Simulation summary

crystalline Ti$_{3}$ZrC$_{4}$ gate on amorphous HfSiO$_{4}$ | DFT (r2SCAN) (remark: a learned potential made the glass; this method failed its lab check) | EWF 4.954 eV
YBO2Te in Cmc21, at 300 K | DFT (r2SCAN) | median v$_{g}$ of heat-carrying phonons along the direction of lowest κ 1.9 km/s
RbMgNpBr6 in P-31c | r²SCAN+U | VBM offset between the two spin channels 1.56 eV | CBM offset between the two spin channels 0.78 eV
NaInGeO4 in I-4 | DFT (PBEsol) (remark: doubtful) | m$_{h}$* (harmonic average over directions) 5.147 m0
Ga$_{2}$AmCl$_{8}$ in P2/c | r²SCAN+rVV10 | magnetic moment per atom 0.64 Bohr magnetons per atom
Ba$_{4}$NiTc$_{2}$O$_{12}$ in R$\bar{3}$m | r²SCAN+U | Tc–O nearest-neighbor distance 1.82 Å | Ni–O nearest-neighbor distance 2.10 Å | Ba–O nearest-neighbor distance 2.81 Å
wurtz-stannite AgCd$_{2}$GaS$_{4}$, structure from r2SCAN relaxation | DD-RSH-CAM with spin-orbit coupling | calculated E$_{g}$ (direct) 2.81 eV [expt.: optical gap = 2.15 eV (orthorhombic, 300 K)]
LaMnO3 in Pnma | r²SCAN+U | calculated density 6.62 g/cc [expt.: density = 6.84 g/cm³]
Rb$_{2}$Al$_{2}$PbSn in P4mm, sheared by +4.5% between the [110] and [001] axes | DFT (PBEsol) | E(ε) − E(0) 1.894 meV atom⁻¹ | shearing stress (τ) 0.415 GPa
C$_{10}$H$_{12}$CdN$_{4}$O$_{4}$ in P$\bar{1}$ | r²SCAN+rVV10 | shear modulus 9.0 GPa | modulus of elasticity 23.0 GPa | Poisson's coefficient ν 0.28 | calculated density 1.93 g/cc | bulk modulus (K) 12.7 GPa | universal anisotropy index A^U 6.6
KTaP2O6(P2O7) in P212121 | DFT (r2SCAN) | energy above hull (E$_{hull}$) 0.0 meV atom⁻¹ | cohesive energy E$_{c}$ 5.62 eV per atom | calculated density 3.41 g/cc | ΔE$_{f}$ with SOC -2.495 eV per atom
MgNb2O6 in Pbcn, interstitial O, in the growth that favours it most | r²SCAN with HSE06 band edges | midgap formation energy 2.71 eV
In$_{4}$AlP$_{4}$Sb in Imm2, under an applied pressure of 1 GPa | DFT-LDA | calculated VBM–CBM gap 0.29 eV
NbPd$_{2}$Au in Pm | DFT (r2SCAN) | Nb 4d contribution to N(E$_{F}$) in states per eV per Nb atom 1.34 | Pd 4d contribution to N(E$_{F}$) in states per eV per Pd atom 0.24 | Au 5d contribution to N(E$_{F}$) in states per eV per Au atom 0.11
LiSr3RuO6 in R-3c, (11-20) surface, ending in 2 Sr over 2 O | DFT (r2SCAN) | surface energy 1.09 J/m^2
IrPTe in Pbca | DFT (r2SCAN) | highest phonon frequency ω$_{max}$ 412 cm⁻¹ | DOS-weighted average phonon frequency ω$_{av}$ 220 cm⁻¹ | T$_{D}$ derived from the average phonon frequency 423 K | max. phononic bandgap width 119 cm⁻¹ | zero-point energy (ZPE) 41.0 meV atom⁻¹ | c$_{v}$ at 298 K 0.191 kJ/(kg K)
Ag$_{2}$InGaO$_{4}$ in P$\bar{3}$m1 | DFT (r2SCAN) | κ$_{L}$ along a at 300 K (BTE, r2SCAN) 11.34 W m⁻¹ K⁻¹ | b-axis κ$_{l}$ at T = 300 K obtained by solving the BTE with the r²SCAN functional 11.34 W m⁻¹ K⁻¹ | c-axis lattice thermal conductivity at 300 K from the Boltzmann transport equation with r2SCAN 17.68 W m⁻¹ K⁻¹ | thermal-conductivity-weighted median phonon mean free path at 300 K from r2SCAN BTE calculations 49.4 nm | lattice contribution to the thermal conductivity at 300 K (directional average, single isotope per element, r2SCAN + BTE) 13.56 W m⁻¹ K⁻¹ | Γ$_{4ph}$/Γ$_{total}$ of heat-carrying phonons at 300 K (r2SCAN, BTE) 13.2 %
KRhH2F8 in P-1 | r²SCAN+rVV10 | electric field gradient V$_{zz}$ at H 3.73 ×10²¹ V/m² | H-site field-gradient asymmetry parameter 0.01 | modulus of the hydrogen nuclear quadrupole coupling e²Qq/h 0.258 MHz | maximum hydrogen nuclear quadrupole resonance (NQR) frequency 0.194 MHz
PtTi$_{4}$O$_{10}$ in P4$_{2}$/mnm | r²SCAN+U | magnetic moment per atom 0.00 Bohr magnetons per atom
half-Heusler NbRuSb in F-43m | DFT (r2SCAN) | elastic constant C$_{11}$ 282 GPa | elastic constant C$_{12}$ 132 GPa | elastic constant C$_{44}$ 72.0 GPa
ZrTi$_{3}$Fe$_{4}$H$_{4}$ in Fmm2 | DFT (r2SCAN) (remark: doubtful: the cells may be in different spin or electronic states, so their differences needn't come from the stated change) | bulk modulus K 187 GPa
LaYbZn$_{2}$ in Fm$\bar{3}$m | DFT (r2SCAN) | mean La Bader volume 25.0 Å3 | mean Yb Bader volume 19.0 Å3 | mean Zn Bader volume 27.4 Å3
Sr2InGeTe5 in Cmc21 | r²SCAN+rVV10 | plasma frequency ω$_{p}$ 2.22 eV | rms band velocity at the Fermi level 4.45 ×10⁵ m/s | ρ·λ 49.5 ×10⁻¹⁶ Ω m² | minimum plasma frequency 0.47 eV | largest principal plasma frequency 3.03 eV | resistivity–mean free path product along the best axis 29.6 ×10⁻¹⁶ Ω m²
AgUSe$_{3}$ in R$\bar{3}$ | r²SCAN+rVV10 shifted to the HSE06 gap | RI at 589 nm (polarization ⊥ c) 3.66 | refractive index along the c axis at 589 nm 3.36
BaOsO3 in Pm-3m | CHGNet 0.3.0 (machine-learned potential) (remark: without LO-TO splitting) | highest Γ-point phonon frequency 436 cm⁻¹
Ca2P2O7·2H2O in P-1, electrons | r²SCAN with spin–orbit coupling | S at carrier concentration 1e+18 cm⁻³ and T = 300 K -414 uV/K | S at carrier concentration 1e+19 cm⁻³ and T = 300 K -223 uV/K | S at carrier concentration 1e+20 cm⁻³ and T = 300 K -74 uV/K
BaLiSi in P6$_{3}$/mmc | DFT (PBEsol) | cell volume per atom 27.4 Å3/atom
PdAuAl in Cmcm | DFT (r2SCAN) | interband part of Im ε(ω) at a photon energy of 0.5 eV 32 | interband part of Im ε(ω) at a photon energy of 0.75 eV 26 | interband part of Im ε(ω) at a photon energy of 1 eV 24 | interband part of Im ε(ω) at a photon energy of 1.25 eV 18 | interband part of Im ε(ω) at a photon energy of 1.5 eV 14 | interband part of Im ε(ω) at a photon energy of 2 eV 5.5
β-B$_{2}$O$_{3}$ in Cmc2$_{1}$ | diffusion Monte Carlo on cohesion (with LDA's fixed nodes) | DMC cohesive energy 6.69 eV per atom [expt.: B2O3 (phase not stated): cohesive energy = 6.467 eV per atom (heats of formation)]
Cu2HgSiSeS3 in Cm, temperature: 300 | Boltzmann equation in PET-MAD, on a structure that the potential relaxed and DFT didn't | orientationally averaged κ$_{ph}$ at T = 300 K from the BTE with MLIP force constants 1.17 W m⁻¹ K⁻¹ | lattice contribution to the thermal conductivity at 300 K, maximum over all directions (Boltzmann transport, machine-learnt potential) 1.33 W m⁻¹ K⁻¹ | MLIP-BTE phonon thermal conductivity at 300 K, minimised over all directions 0.85 W m⁻¹ K⁻¹ | κ$_{ph}$ anisotropy ratio (max/min, 300 K, MLFF + BTE) 1.56 | isotropic average of κ$_{l}$ at 300 K in the absence of isotopic disorder (MLFF-based Boltzmann transport calculation) 1.18 W m⁻¹ K⁻¹ | avg. phonon linewidth/frequency (300 K, BTE, ML potential) 4.42 %
GaN(000$\bar{1}$)/PdH interface | r²SCAN with HSE06 band edges (remark: this method failed its lab check) | electron Schottky barrier 0.56 eV | hole Schottky barrier 2.59 eV
C$_{30}$H$_{41}$KO$_{6}$Si in R3m | hybrid DFT (HSE06) | calculated VBM–CBM gap 3.90 eV